DFT results

At the r2SCAN+rVV10 level, triclinic C8H20BiCuI5N in P-1, triclinic shows an electrons per atom (filled shells, I 5p) of 5.4 and a band centre from the valence band top (filled shells, I 5p) of -2.19 eV. According to CAM-B3LYP, tetragonal Na2ZnSiSe4 in I-4, tetragonal (at 4 GPa) has a calculated smallest direct gap of 5.937 eV. At the B3LYP level, tetragonal Na2ZnGeTe4 in I-4, tetragonal shows a calculated smallest direct gap of 2.355 eV. According to DFT-HSE06, rhombohedral Pb2MgFeO6 in R3, rhombohedral has a sizes of the largest moments within atomic spheres (Fe) of 3.98 μB, a sizes of the largest moments within atomic spheres (Pb) of 0.13 μB and a sizes of the largest moments within atomic spheres (O) of 0.12 μB. According to a hydrogen-like model (on r2SCAN+rVV10's band mass), interstitial Be in MgHg2S3 in Imm2 (remark: a hydrogen-like estimate) has a defect's donor level, below the conduction-band bottom of 0.01 eV and a defect's deepest level, from the nearer band edge of 0.04 eV. At the r2SCAN+U level, the monoclinic Cs2NaMnF6 (100) surface in C2/m, monoclinic (Cs termination above F and Cs) shows an empty surface states below conduction bottom of 0.14 eV and a tensile surface stress averaged over directions of 0.3 N/m. At the DFT-r2SCAN level, tetragonal Ca2YIn3 in P4/mmm, tetragonal shows a field gradient Vzz (Ca) of -0.28 ×10²¹ V/m², a field gradient's asymmetry (Ca) of 0.00, a quadrupole coupling size (Ca) of 0.274 MHz, a highest NQR line (Ca) of 0.059 MHz, a field gradient Vzz (Y) of 3.30 ×10²¹ V/m² and a field gradient's asymmetry (Y) of 0.00. According to DFT-r2SCAN, monoclinic Ca2Ti2SnO8 in C2/m, monoclinic has an elastic constant (C44) of 49.8 GPa, an elastic constant (C55) of 67.9 GPa, an elastic constant (C66) of 16.4 GPa, an elastic constant (C15) of 1.0 GPa, an elastic constant (C25) of 3.1 GPa and an elastic constant (C35) of -20.2 GPa. At the DFT-r2SCAN level, trigonal GdTbO2Se in P3m1, trigonal shows an energy of formation of -3.39 eV per atom. According to DFT-HSE06, tetragonal MgIn2SnAs4 in I-42m, tetragonal (+1.5% biaxial strain in the (001) plane, other dimensions held) has a lowest optical phonon at the zone centre (negative if imaginary) of 65.45 cm⁻¹. According to DFT-r2SCAN, monoclinic Mg2TiTaN4 in P2/m, monoclinic has an elastic constant (C46) of -12.2 GPa. At the DFT-r2SCAN level, tetragonal BaNbCN in P4/nmm, tetragonal shows a density of 6.07 g/cm³, an energy above competing phases of 43 meV/atom, a cohesive energy of 6.04 eV/atom and a states at Fermi level of 0.09 per eV per atom. At the DFT-r2SCAN level, monoclinic Ba2CrPaS6 in P21/c, monoclinic shows a nearest neighbours (Cr–S) of 2.42 Å, a nearest neighbours (Pa–S) of 2.61 Å and a nearest neighbours (Ba–S) of 3.20 Å. At the DFT-r2SCAN level, PtSi2 in Pnnm (remark: metallic, and in good metals electrons carry most of the heat) shows an electronic thermal conductivity by Wiedemann Franz at 300 K of 27 W/(m K), a bulk over shear modulus of 2.03, a longitudinal sound speed of 5.55 km/s, a transverse sound speed of 3.02 km/s, a mean sound speed of 3.37 km/s, a Debye temperature of 399 K and a minimum lattice thermal conductivity of 1.0 W/(m K). According to DFT-r2SCAN, monoclinic CsNa3Hg in P21/m, monoclinic has an interband ε2 (3 eV) of 0.92 and an interband ε2 (5 eV) of 0.99. At the DFT-r2SCAN level, monoclinic CuHfF6 in C2/m, monoclinic shows a distance to the next valence band of its spin of 0.85 eV. At the DFT-r2SCAN level, monoclinic Pd2AuGa8 in C2/m, monoclinic shows a unscreened plasma energy of free electrons of 5.30 eV, a least unscreened plasma energy over polarisations of 4.13 eV, a lowest plasmon of 14.50 eV, a plasmonic quality −ε1/ε2 at 633 nm of 0.38, a sunlight absorbed by an opaque piece of 29 % and a daylight through a 10 nm film of 11 %. At the r2SCAN with HSE06 band edges level, substitutional N on the O site (N_O) in β-MgSO4 (site 4c at 0.35 0.25 0.46, in the growth that favours it most) shows a formation energy with Fermi level in mid gap of 2.53 eV. According to DFT-r2SCAN, Ir-193 Mossbauer data on tetragonal Mg4IrGa in I4/mcm, tetragonal has an isomer shift against Ir metal (Ir) of 0.42 mm/s. According to PBEsol+SOC, Fe2Se3 in R-3 has a density of states within about 0.2 eV of the Fermi level of 1.113 states/eV per atom, a largest spin moment on one atom of 1.473 μB and a largest orbital moment on one atom, in size of 0.091 μB. According to DFT-r2SCAN, orthorhombic KBaHg4 in Imm2, orthorhombic has a colour CIELAB (L*) of 73, a colour CIELAB (a*) of 2, a colour CIELAB (b*) of 1 and a colour CIELAB (C*) of 2. At the DFT-HSE06 level, Cs2HoLuS4 in P-3m1 (remark: 4f levels left out) shows a calculated band gap of 3.04 eV. According to DFT-r2SCAN, Ca2ScPt7As3 in I-4m2 has a width of hyperbolic range of 0.00 eV and a mean interband ε2 from 800 to 2500 nm of 33. According to DFT-r2SCAN, tetragonal Ba5Ag2Zn in I4/mcm, tetragonal has a magnetisation of 0.006 T and a spin polarisation at Fermi level of -31 %. At the DFT-r2SCAN level, the (110) surface of ScCoPtGa in F-43m (6.5 Å film) (remark: doubtful: it includes the strain energy of another functional's geometry) shows a surface energy of 1.62 J/m². According to r2SCAN+rVV10, Fr2NpCl6 in Fm-3m has an energy above hull of 0.0 meV/atom, a density of 4.98 g/cm³ and a formation energy with spin-orbit coupling of -2.365 eV/atom. According to r2SCAN+rVV10, K2NbBr4F2 in C2/m has a mean electron mass of 12.00 electron masses. At the PET-MAD-S 1.6 (machine-learned potential) level, tetragonal AgScSiSe4 in I-4, tetragonal shows a volume of 26.1 Å³ per atom. According to DFT-r2SCAN, hexagonal MnGa2Al6 in P-62m, hexagonal has a magnetisation of 0.22 T and a spin polarisation at Fermi level of 0.0 %. According to DFT-r2SCAN, orthorhombic CaAcPH2 in Cmcm, orthorhombic has a field gradient Vzz (P) of 2.30 ×10²¹ V/m², a field gradient's asymmetry (P) of 0.68, a field gradient Vzz (H) of 0.074 ×10²¹ V/m², a field gradient's asymmetry (H) of 0.91, a quadrupole coupling size (H) of 0.0051 MHz and a highest NQR line (H) of 0.005 MHz. According to r2SCAN+U, tetragonal BiCoO3 has a mean Bader charge (Bi) of 1.95 e, a mean Bader charge (Co) of 1.64 e and a mean Bader charge (O) of -1.20 e. According to DFT-r2SCAN, non-crystalline As33Se67 (remark: a learned potential made the glass) has a static dielectric constant of 10.002.